Simulation summary

PBE predicts that VCoCuAl [P4mm] (remark: another spin order may be lower) has a magnetic moment of 0.67 μB/formula unit.
r2SCAN+rVV10 predicts that CsAg3TiS4 [P-43m] has a magnetic moment of 0.00 μB/formula unit.
r2SCAN+U gives GeMoO2 [P2/c] a magnetic moment of 0.00 μB/formula unit.
LDA gives Ba2 O6 Ta1 V1 [P4/mmm, No. 123] (remark: another spin order may be lower) a magnetic moment of 1.44 μB/formula unit.
r2SCAN predicts that B2 Fe4 Mn1 Si1 [I4/mcm, No. 140] has a magnetic moment of 11.05 μB/formula unit.
r2SCAN gives Si1 Ta1 V1 [Pnma, No. 62] a magnetic moment of 0.00 μB/formula unit.
r2SCAN+rVV10 predicts that F5 Sb2 [C2, No. 5] has a magnetic moment of 0.00 μB/formula unit.
r2SCAN gives BaP4S [P21/m] a magnetic moment of 0.00 μB/formula unit.